## PtKAtO6 (P312)
r2SCAN results
density of states effective mass for electrons: 2.6 mₑ
effective conduction band density of states (300 K): 1e+20 cm⁻³
energy of the next conduction band above the lowest one: 2.04 eV
mh*: 4.5 mₑ
valence-band density-of-states effective mass: 11 mₑ
Nv at room temperature: 8.6e+20 cm⁻³

## brannerite-type V2CuO6 (C2/m)
r2SCAN results
density of states effective mass for electrons: 22 mₑ
effective conduction band density of states (300 K): 2.5e+21 cm⁻³
energy of the next same-spin conduction band above the lowest conduction band: 1.09 eV
mh*: 6.8 mₑ
valence-band density-of-states effective mass: 6.6 mₑ
Nv at room temperature: 4.2e+20 cm⁻³

## SnCu2BaS4 (P3_121)
r2SCAN results
density of states effective mass for electrons: 0.17 mₑ
effective conduction band density of states (300 K): 1.8e+18 cm⁻³
energy of the next conduction band above the lowest one: 0.74 eV
mh*: 1.2 mₑ
valence-band density-of-states effective mass: 1.4 mₑ
Nv at room temperature: 4.3e+19 cm⁻³

## PuZnO4 (Pnc2)
r2SCAN results
density of states effective mass for electrons: 2.6 mₑ
effective conduction band density of states (300 K): 1.1e+20 cm⁻³
energy of the next same-spin conduction band above the lowest conduction band: 0.20 eV
E_CBM(opposite spin) − E_CBM: 0.84 eV
mh*: 3.7 mₑ
valence-band density-of-states effective mass: 3.0 mₑ

## PuAg2Rb3Cl9 (C2/m)
r2SCAN+rVV10 results
density of states effective mass for electrons: 9.4 mₑ
effective conduction band density of states (300 K): 7.3e+20 cm⁻³
energy of the next same-spin conduction band above the lowest conduction band: 0.22 eV
mh*: 4.6 mₑ
valence-band density-of-states effective mass: 6.3 mₑ
Nv at room temperature: 3.9e+20 cm⁻³

## C8H6BrCl3O (P-1)
r2SCAN+rVV10 results
density of states effective mass for electrons: 2.5 mₑ
effective conduction band density of states (300 K): 9.9e+19 cm⁻³
energy of the next conduction band above the lowest one: 0.07 eV
mh*: 5.7 mₑ
valence-band density-of-states effective mass: 6.1 mₑ
Nv at room temperature: 3.8e+20 cm⁻³

## Al2CuO4 (Fd-3m)
HSE06 results
density of states effective mass for electrons: 2.1 mₑ
effective conduction band density of states (300 K): 7.6e+19 cm⁻³
mh*: 1.5 mₑ
valence-band density-of-states effective mass: 4.6 mₑ
Nv at room temperature: 2.5e+20 cm⁻³

## Pu2NaK3O6 (C2/c)
r2SCAN results
density of states effective mass for electrons: 10 mₑ
effective conduction band density of states (300 K): 8.4e+20 cm⁻³
energy of the next same-spin conduction band above the lowest conduction band: 0.00 eV
E_CBM(opposite spin) − E_CBM: 1.21 eV
mh*: 4.3 mₑ
valence-band density-of-states effective mass: 5.8 mₑ

## Zr3Ni4Bi4 (I-42m)
r2SCAN results
density of states effective mass for electrons: 1.0 mₑ
effective conduction band density of states (300 K): 2.6e+19 cm⁻³
energy of the next conduction band above the lowest one: 0.00 eV
mh*: 0.70 mₑ
valence-band density-of-states effective mass: 2.0 mₑ
Nv at room temperature: 7.2e+19 cm⁻³

## PtPdSr2O6 (R-3)
r2SCAN results
density of states effective mass for electrons: 9.3 mₑ
effective conduction band density of states (300 K): 7.1e+20 cm⁻³
energy of the next conduction band above the lowest one: 0.02 eV
mh*: 2.5 mₑ
valence-band density-of-states effective mass: 4.1 mₑ
Nv at room temperature: 2.1e+20 cm⁻³

## Sr3GeS4 (Pmmm)
r2SCAN+rVV10 results
density of states effective mass for electrons: 1.2 mₑ
effective conduction band density of states (300 K): 3.4e+19 cm⁻³
energy of the next conduction band above the lowest one: 1.51 eV
mh*: 0.57 mₑ
valence-band density-of-states effective mass: 2.3 mₑ
Nv at room temperature: 8.9e+19 cm⁻³

## Tl5I4Cl (I4)
r2SCAN+rVV10 results
density of states effective mass for electrons: 0.94 mₑ
effective conduction band density of states (300 K): 2.3e+19 cm⁻³
energy of the next conduction band above the lowest one: 0.52 eV
mh*: 0.49 mₑ
valence-band density-of-states effective mass: 1.2 mₑ
Nv at room temperature: 3.2e+19 cm⁻³

## Ce2Cs2SeS3 (P3m1)
r2SCAN+rVV10 results
density of states effective mass for electrons: 1.9 mₑ
effective conduction band density of states (300 K): 6.3e+19 cm⁻³
energy of the next same-spin conduction band above the lowest conduction band: 0.06 eV
E_CBM(opposite spin) − E_CBM: 0.01 eV
mh*: 39 mₑ
valence-band density-of-states effective mass: 16 mₑ

## BaGeSi3O9 (P-6c2)
r2SCAN results
density of states effective mass for electrons: 0.55 mₑ
effective conduction band density of states (300 K): 1e+19 cm⁻³
energy of the next conduction band above the lowest one: 1.28 eV
mh*: 2.9 mₑ
valence-band density-of-states effective mass: 6.9 mₑ
Nv at room temperature: 4.5e+20 cm⁻³

## C18H17FN2O (P-1)
r2SCAN+rVV10 results
density of states effective mass for electrons: 6.6 mₑ
effective conduction band density of states (300 K): 4.3e+20 cm⁻³
energy of the next conduction band above the lowest one: 0.07 eV
mh*: 16 mₑ
valence-band density-of-states effective mass: 8.6 mₑ
Nv at room temperature: 6.3e+20 cm⁻³

## RuNaCsF6 (P312)
r2SCAN results
density of states effective mass for electrons: 25 mₑ
effective conduction band density of states (300 K): 3.2e+21 cm⁻³
energy of the next same-spin conduction band above the lowest conduction band: 0.00 eV
E_CBM(opposite spin) − E_CBM: 1.84 eV
valence-band density-of-states effective mass: 21 mₑ
Nv at room temperature: 2.4e+21 cm⁻³

## Rb2UBr4F2 (C2/m)
r2SCAN+U results
density of states effective mass for electrons: 23 mₑ
effective conduction band density of states (300 K): 2.7e+21 cm⁻³
energy of the next same-spin conduction band above the lowest conduction band: 0.00 eV
E_CBM(opposite spin) − E_CBM: 0.63 eV
mh*: 4.6 mₑ
valence-band density-of-states effective mass: 2.4 mₑ

## SeS (C2)
r2SCAN+rVV10 results
density of states effective mass for electrons: 2.1 mₑ
effective conduction band density of states (300 K): 7.6e+19 cm⁻³
energy of the next conduction band above the lowest one: 0.12 eV
mh*: 1.0 mₑ
valence-band density-of-states effective mass: 2.0 mₑ
Nv at room temperature: 7.4e+19 cm⁻³

## Bi2PbBaK2 (Pmc2_1)
r2SCAN+rVV10 results
density of states effective mass for electrons: 1.2 mₑ
effective conduction band density of states (300 K): 3.1e+19 cm⁻³
energy of the next conduction band above the lowest one: 0.02 eV
mh*: 0.45 mₑ
valence-band density-of-states effective mass: 0.74 mₑ
Nv at room temperature: 1.6e+19 cm⁻³

## CdCa3Br8 (R-3m)
r2SCAN+rVV10 results
density of states effective mass for electrons: 0.77 mₑ
effective conduction band density of states (300 K): 1.7e+19 cm⁻³
energy of the next conduction band above the lowest one: 1.85 eV
mh*: 1.8 mₑ
valence-band density-of-states effective mass: 2.0 mₑ
Nv at room temperature: 7.3e+19 cm⁻³

## KSiSe3 (P-1)
r2SCAN+rVV10 results
density of states effective mass for electrons: 2.0 mₑ
effective conduction band density of states (300 K): 7e+19 cm⁻³
energy of the next conduction band above the lowest one: 0.70 eV
mh*: 1.2 mₑ
valence-band density-of-states effective mass: 2.1 mₑ
Nv at room temperature: 7.8e+19 cm⁻³

## NiGeTaO6 (P4_2nm)
r2SCAN+U results
density of states effective mass for electrons: 3.6 mₑ
effective conduction band density of states (300 K): 1.7e+20 cm⁻³
energy of the next same-spin conduction band above the lowest conduction band: 0.20 eV
E_CBM(opposite spin) − E_CBM: 2.00 eV
mh*: 2.0 mₑ
valence-band density-of-states effective mass: 3.6 mₑ

## CrTl2RbBr6 (R-3)
r2SCAN+U+rVV10 results
density of states effective mass for electrons: 2.8 mₑ
effective conduction band density of states (300 K): 1.2e+20 cm⁻³
energy of the next same-spin conduction band above the lowest conduction band: 0.09 eV
E_CBM(opposite spin) − E_CBM: 1.46 eV
mh*: 1.5 mₑ
valence-band density-of-states effective mass: 0.93 mₑ

## Ni2Al2Se5 (P-3m1)
r2SCAN+rVV10 results
density of states effective mass for electrons: 6.7 mₑ
effective conduction band density of states (300 K): 4.4e+20 cm⁻³
energy of the next same-spin conduction band above the lowest conduction band: 0.27 eV
mh*: 1.3 mₑ
valence-band density-of-states effective mass: 3.0 mₑ
Nv at room temperature: 1.3e+20 cm⁻³

## Be3P2 (P4_2/nmc)
r2SCAN results
density of states effective mass for electrons: 0.34 mₑ
effective conduction band density of states (300 K): 5.1e+18 cm⁻³
energy of the next conduction band above the lowest one: 0.06 eV
mh*: 0.38 mₑ
valence-band density-of-states effective mass: 1.1 mₑ
Nv at room temperature: 3.1e+19 cm⁻³

## NaLi2AuO2 (Pnnm)
r2SCAN results
density of states effective mass for electrons: 1.1 mₑ
effective conduction band density of states (300 K): 2.9e+19 cm⁻³
energy of the next conduction band above the lowest one: 0.17 eV
mh*: 3.7 mₑ
valence-band density-of-states effective mass: 4.8 mₑ
Nv at room temperature: 2.6e+20 cm⁻³

## Cs2ReCl6 (Fm-3m)
r2SCAN+rVV10 results
density of states effective mass for electrons: 3.4 mₑ
effective conduction band density of states (300 K): 1.6e+20 cm⁻³
energy of the next same-spin conduction band above the lowest conduction band: 0.09 eV
mh*: 3.0 mₑ
valence-band density-of-states effective mass: 3.9 mₑ
Nv at room temperature: 1.9e+20 cm⁻³

## Pu2AgLiSe4 (P2/m)
r2SCAN results
density of states effective mass for electrons: 11 mₑ
effective conduction band density of states (300 K): 9.2e+20 cm⁻³
energy of the next same-spin conduction band above the lowest conduction band: 0.00 eV
E_CBM(opposite spin) − E_CBM: 1.41 eV
mh*: 0.42 mₑ
valence-band density-of-states effective mass: 0.66 mₑ

## Pd2TlF5 (Imma)
r2SCAN results
density of states effective mass for electrons: 1.8 mₑ
effective conduction band density of states (300 K): 6e+19 cm⁻³
energy of the next same-spin conduction band above the lowest conduction band: 0.14 eV
mh*: 1.3 mₑ
valence-band density-of-states effective mass: 3.7 mₑ
Nv at room temperature: 1.8e+20 cm⁻³

## SrLiRb2Br5 (Cmc2_1)
r2SCAN+rVV10 results
density of states effective mass for electrons: 0.38 mₑ
effective conduction band density of states (300 K): 5.9e+18 cm⁻³
energy of the next conduction band above the lowest one: 0.12 eV
mh*: 6.8 mₑ
valence-band density-of-states effective mass: 9.0 mₑ
Nv at room temperature: 6.8e+20 cm⁻³

## Pa2CaBa3O9 (P-3m1)
r2SCAN results
density of states effective mass for electrons: 17 mₑ
effective conduction band density of states (300 K): 1.7e+21 cm⁻³
energy of the next conduction band above the lowest one: 0.00 eV
mh*: 1.8 mₑ
valence-band density-of-states effective mass: 3.8 mₑ
Nv at room temperature: 1.9e+20 cm⁻³

## VNpLiO6 (P-1)
r2SCAN results
density of states effective mass for electrons: 5.9 mₑ
effective conduction band density of states (300 K): 3.6e+20 cm⁻³
energy of the next same-spin conduction band above the lowest conduction band: 0.00 eV
E_CBM(opposite spin) − E_CBM: 0.36 eV
valence-band density-of-states effective mass: 21 mₑ
Nv at room temperature: 2.4e+21 cm⁻³